Task: estimate the r²SCAN result for Ta₃AlC₂ MAX phase.
Answer: resistivity at 300 K (a) 23 μΩ cm and resistivity at 300 K (c) 35 μΩ cm